First-principles data

Bi2Po2Te [R-3m], temperature: 300 / scattering in proportion to the density of states in r2SCAN with spin-orbit coupling / S (undoped, T = 300 K, τ⁻¹ ∝ DOS): 10 μV K⁻¹